P-3m1 Co2AlSi2 (0001)/Fm-3m CdO (100) junction by r2SCAN+rVV10 → shortest nearest-neighbour distance across the interface 1.75 Å, interfacial dipole 1.57 eV
ZnAgNaF4 (space group Imma), Zn_Na defect by hybrid DFT (HSE06) → (0/+1) charge transition level above the VBM 3.58 eV, (0/+1) charge transition level below the CBM 0.20 eV
PmRbSe2 (space group R-3m) by r2SCAN+rVV10 → nearest-neighbour bond length d(Pm–Se) 2.96 Å, nearest-neighbour bond length d(Rb–Se) 3.42 Å
Al4SmBa (space group F-43m) by DFT (r2SCAN) → ΔH_f -0.34 eV atom⁻¹
CuCoTi2 (space group Fm-3m), Zn_Cu defect, 1 out of 8 by SG4 → D(E) averaged from about 0.4 eV below to about 0.4 eV above E_F 1.186 states/eV per atom
GaHg2Te3Br (space group Pc) by r2SCAN+rVV10 → ΔH_f -0.34 eV atom⁻¹
Cu4CaP2 (space group R-3m), (0001) biaxial strain, ε = -0.5% by hybrid DFT (HSE06) → minimum optical phonon frequency ω_min at the Γ point (imaginary modes negative) 90.80 cm^-1
Tl8SI3Cl3 (space group R-3m) by r2SCAN+rVV10 → average Bader charge of Tl 0.62 e, average Bader charge of S -1.02 e, average Bader charge of I -0.59 e, average Bader charge of Cl -0.73 e
In3Mg2Sc3 (space group Immm) by DFT (r2SCAN) → 3d-projected local density of states at the Fermi level per eV per scandium atom 0.88, 5s-projected local density of states at the Fermi level per eV per indium atom 0.038, 5p-projected local density of states at the Fermi level per eV per indium atom 0.26
NiCo2 (space group P-3m1) by DFT (PBEsol) → room-temperature resistivity 2.0 μΩ-cm
HfZr4N (space group C2/c) by DFT (r2SCAN) → real part ε_1 of the complex permittivity for 633 nm light 0.79, imaginary permittivity ε″ at 633 nm 24
AgY6S4 (space group Cmcm) by DFT (r2SCAN) → density of states at the Fermi energy 0.50 per eV per atom